We ran optB86b-vdW on InAsS (P3m1) and found that its volume of the unit cell (6 atoms) is 153.3 Å³ and its volume per atom is 25.55 Å³.

We ran r2SCAN on ZrRuSi (Pnma) and found that its cell volume V (12 atoms) is 193.6 Å³.

When Ni3In2 (P-3m1) is calculated with PBEsol, the unit cell volume (5 atoms) is 75.94 Å³ and the volume per atom is 15.19 Å³.

When MgBeSnPbP4 (I-4) is calculated with PBEsol, the conventional cell volume (Z = 2) is 361.6 Å³.

When RbTlF4 (P-3m1) is calculated with HSE06, the cell volume V is 203.2 Å³, the number of atoms in the cell is 12 and the volume per atom is 16.93 Å³.

When Ni2AgAl3 (P4/mmm) is calculated with PBEsol, the unit cell volume (6 atoms) is 78.59 Å³ and the volume per atom is 13.10 Å³.

We ran PET-OMAD-S (machine-learned potential) on KLaS2 (R-3m) and found that its unit cell volume (hexagonal axes, 12 atoms) is 339.2 Å³ and its volume per atom is 28.26 Å³.

We ran r2SCAN on Mn3PbN (Pm-3m) and found that its volume of the conventional unit cell (Z = 1) is 73.25 Å³ and its volume per atom is 14.65 Å³.

We ran PBE on PbGeO2 (Cmc21) and found that its unit-cell volume (16 atoms) is 279.4 Å³.

We ran r2SCAN+rVV10 on Ir2SbAsS2 (R3) and found that its cell volume (hexagonal axes, 72 atoms) is 1251 Å³.

We ran r2SCAN on MgZrO3 (R3c) and found that its conventional cell volume (hexagonal axes, Z = 6) is 344.7 Å³.

When Ba6AuAs2P (P21/c) is calculated with r2SCAN+rVV10, the unit-cell volume is 797.4 Å³ and the number of formula units Z is 2.

We ran r2SCAN on Zr2Ti6Ta (P6/mmm) and found that its conventional cell volume is 168.5 Å³, its number of atoms in the cell is 9 and its volume per atom is 18.72 Å³.

We ran HSE06 on MoF3 (Pnma) and found that its conventional cell volume is 492.8 Å³ and its number of formula units Z is 8.

We ran r2SCAN+rVV10 on CdMg4S3Se2 (R3m) and found that its volume of the conventional unit cell (hexagonal axes) is 730.9 Å³ and its number of atoms in the cell is 30.

We ran LDA on CaZr2Ir2 (I4/mmm) and found that its unit cell volume (10 atoms) is 212.8 Å³.

We ran SevenNet-l3i5 (machine-learned potential) on PtGaSi (P4/nmm) and found that its unit cell volume (Z = 2) is 102.6 Å³ and its volume per atom is 17.09 Å³.

We ran HSE06 on perovskite MgGeO3 and found that its cell volume V (Z = 4) is 182.4 Å³ and its volume per atom is 9.122 Å³.

We ran MACE-MPA-0 (machine-learned potential) on AgZnNO4 (I-4) and found that its unit cell volume (14 atoms) is 185.0 Å³.

We ran SevenNet-0 (machine-learned potential) on HfV3N4 (Cmmm) and found that its conventional cell volume is 151.3 Å³, its number of atoms in the cell is 16 and its volume per atom is 9.455 Å³.

We ran r2SCAN on NiPdIn4 (P4/mmm) and found that its volume of the unit cell is 124.0 Å³ and its number of formula units Z is 1.

When Mg3N2 (P63/mmc) is calculated with SG4, the unit cell volume (Z = 2) is 125.2 Å³.

We ran PBEsol on AuAlS2 (R-3m) and found that its conventional cell volume (hexagonal axes) is 228.7 Å³ and its number of formula units Z is 3.

We ran PET-OMAD-S (machine-learned potential) on SrMg2N2 (P-3m1) and found that its volume of the unit cell (5 atoms) is 71.23 Å³ and its volume per atom is 14.25 Å³.

When SiO2 (I41/amd) is calculated with PET-MAD-S 1.6 (machine-learned potential), the volume of the unit cell is 102.1 Å³ and the number of atoms in the cell is 12.

When PbHgSn2Se4 (Cccm) is calculated with r2SCAN, the unit cell volume is 860.5 Å³, the number of formula units Z is 4 and the volume per atom is 26.89 Å³.

We ran PBE on Hf2ZrGeO8 (P-42m) and found that its unit cell volume is 130.6 Å³ and its number of atoms in the cell is 12.

When Cs2Ag3Te2F (C2/m) is calculated with r2SCAN+rVV10, the volume of the conventional unit cell is 943.7 Å³ and the number of atoms in the cell is 32.

When Sr2AuZnSn2 (P-6m2) is calculated with r2SCAN, the unit cell volume (Z = 1) is 172.9 Å³ and the volume per atom is 28.82 Å³.

When SrTa2O6 (Pm-3) is calculated with r2SCAN+rVV10, the unit cell volume is 490.3 Å³ and the number of formula units Z is 4.

We ran TPSS on PtAlSi (F-43m) and found that its cell volume (Z = 4) is 196.8 Å³.

We ran SevenNet-0 (machine-learned potential) on hexagonal MnSb and found that its cell volume V is 81.10 Å³ and its number of atoms in the cell is 4.